DFT results

[HSE06] orthorhombic Ag₂CaNi₂Si₄Sr [C222]: conventional cell volume = 353.7 Å³, number of formula units Z = 2